Compound & Space group & Method & CIELAB lightness L* & CIELAB red-green coordinate a* & Yellowness (b*) & Chroma C* \\
\hline
Zr3Hf2CaN6 & C2/m, No. 12 & r2SCAN meta-GGA & 90 & -13 & 64 & 65 \\
V5Sb & Cmmm, No. 65 & r2SCAN meta-GGA & 77 & 0.00 & -4 & 4 \\